potassium cobalt sulfide (K2CoS2) (space group Ibam)
functional: r2SCAN+rVV10
cell volume (Z = 4): 501.4 Å³

bismuth aluminum gallium oxide (Bi2AlGaO6) (space group R3)
functional: PBE+D3(BJ)
cell volume (hexagonal axes): 349.1 Å³
number of formula units Z: 3

Mg2HfO4 (space group C2/m)
functional: r²SCAN
cell volume (Z = 2): 176.8 Å³

cadmium hafnium oxide (CdHf2O5) (space group Cc)
functional: r²SCAN
cell volume: 419.8 Å³
number of atoms in the cell: 32
volume per atom: 13.12 Å³

tantalum niobium sulfide (TaNb3S8) (space group R-3m)
functional: rVV10
cell volume (hexagonal axes, 36 atoms): 734.9 Å³

neodymium cobalt germanide (NdCoGe3) (space group I4mm)
functional: r²SCAN
cell volume (10 atoms): 181.1 Å³

GeAs2CSe5 (space group P3m1)
functional: rev-vdW-DF2
cell volume: 185.4 Å³
number of formula units Z: 1
volume per atom: 20.60 Å³

intermetallic HfPtCuIn (space group P4/nmm)
functional: PET-OMat-S (machine-learned potential)
cell volume: 145.4 Å³
number of atoms in the cell: 8

Pb4SbAsBr2 (space group I-4m2)
functional: r²SCAN
cell volume (16 atoms): 526.1 Å³

Mg2SiGeO6 (space group Cm)
functional: rigid-ion Morse (force field)
cell volume: 213.2 Å³
number of atoms in the cell: 20

CuGa2AsTe2 (space group F222)
functional: PBEsol
remark: doubtful: it relaxed to a cell whose proportions differ from the given one's by over 8%
cell volume: 612.7 Å³
number of formula units Z: 4

InGeP (space group P3m1)
functional: r²SCAN
remark: doubtful
cell volume (3 atoms): 63.27 Å³

rubidium potassium iodide (RbKI2) (space group Fm-3m)
functional: r2SCAN+rVV10
cell volume: 639.5 Å³
number of formula units Z: 4

HgCdSiTe4 (space group I-4)
functional: r2SCAN+rVV10
cell volume: 471.9 Å³
number of atoms in the cell: 14

aragonite-type PbCO3
functional: MACE-MPA-0 (machine-learned potential)
cell volume (20 atoms): 287.2 Å³
volume per atom: 14.36 Å³

Ni (space group Fm-3m)
functional: PBEsol
cell volume (4 atoms): 41.52 Å³
volume per atom: 10.38 Å³

tantalum zirconium nitride (Ta2ZrN3) (space group P6_3/mmc)
functional: PET-MAD-S 1.6 (machine-learned potential)
cell volume (12 atoms): 135.9 Å³

As2P5I3 (space group Cm)
functional: PBE+D3(BJ)
cell volume (20 atoms): 519.4 Å³

Ba3Rh (space group P-31m)
functional: r2SCAN+rVV10
cell volume (8 atoms): 384.8 Å³

tantalum tungsten boride (TaW2B6) (space group R-3m)
functional: r²SCAN
cell volume (hexagonal axes): 241.2 Å³
number of atoms in the cell: 27

iron oxide (FeO) (space group C2/c)
functional: r2SCAN+U
cell volume (8 atoms): 84.16 Å³

barium zirconium tin oxide (Ba2ZrSnO6) (space group Fm-3m)
functional: PET-OMat-S (machine-learned potential)
cell volume (40 atoms): 596.5 Å³

V3RuNi3Si5 (space group R3m)
functional: MACE-MPA-0 (machine-learned potential)
cell volume (hexagonal axes): 509.6 Å³
number of atoms in the cell: 36

Cu4P4As7N (space group P1)
functional: PBEsol
cell volume (Z = 1): 291.5 Å³